* SrFe$_{2}$Si$_{2}$ (I4/mmm): r2SCAN, with independent particles extinction coefficient k of the film at 365 nm 2.30, optical constant n of the film at a wavelength of 365 nm 2.31
* ScHf$_{3}$N$_{4}$ (Pm-3m): r2SCAN, with independent particles extinction coefficient k of the film at 365 nm 0.53, optical constant n of the film at a wavelength of 365 nm 1.40
* YTi$_{2}$O$_{5}$ (Pmn2$_{1}$): r2SCAN+U with the gap of HSE06, with independent particles extinction coefficient k of the film at 365 nm 0.07, optical constant n of the film at a wavelength of 365 nm 2.06
* Sc$_{3}$Hf$_{6}$Ir$_{6}$PdPt$_{2}$Bi$_{3}$Sb$_{6}$ (P3m1): r2SCAN with the gap of HSE06, with independent particles extinction coefficient k of the film at 365 nm 2.39, optical constant n of the film at a wavelength of 365 nm 4.12
* YMnSi (P4/nmm): r2SCAN, with independent particles extinction coefficient k of the film at 365 nm 2.12, optical constant n of the film at a wavelength of 365 nm 2.46
* Ir$_{2}$WO$_{6}$ (P321): r2SCAN+U with the gap of HSE06, with independent particles extinction coefficient k of the film at 365 nm 1.61, optical constant n of the film at a wavelength of 365 nm 3.58
* ZrRu$_{3}$C (Pm-3m): r2SCAN, with independent particles extinction coefficient k of the film at 365 nm 4.62, optical constant n of the film at a wavelength of 365 nm 4.25
* La$_{6}$Ge$_{2}$AsTe$_{3}$ (C2/m): r2SCAN+rVV10, with independent particles extinction coefficient k of the film at 365 nm 1.42, optical constant n of the film at a wavelength of 365 nm 2.70